Computed values

W2Al2SO7 (space group Imm2, orthorhombic) was studied in r2SCAN meta-GGA (remark: doubtful: the cell and its end members may not have kept one structure), where its energy of mixing from WAlO4 and WAlS4 in the Cmmm structure equals 209.3 meV/atom.